Simulation summary

formula; space group; method; result
barium palladium copper antimonide Ba2Pd4CuSb3; P-4m2; r2SCAN; "mean Bader effective charge Q_B of Ba 1.29 e; mean Bader effective charge Q_B of Pd -0.60 e; mean Bader effective charge Q_B of Cu 0.04 e; mean Bader effective charge Q_B of Sb -0.08 e"
Ag2Al2TeSe3; C2; r2SCAN; "refractive index for light polarized at θ = 76° from z and φ = 0° from x 2.512; refractive index for polarisation parallel to the b-axis 2.565; refractive index for light polarized at θ = 14° from z and φ = 180° from x 2.586"
Pt2Te2SeS; Pm; PET-OMat-S (machine-learned potential); lowest Γ-point phonon frequency excluding acoustic modes (imaginary reported as negative) 83.05 cm⁻¹
Pu2Te4O11Cl2; P-1; HSE06; computed bandgap 2.87 eV